{"formula": "Ti₂WV₃C₆", "sg": "P3̄m1", "xc": "HSE06", "unit cell volume (12 atoms) [Å³]": 112.1}
{"formula": "Sn₈AuCu", "sg": "C222", "xc": "HSE06", "cell volume [Å³]": 493.0, "number of formula units Z": 2}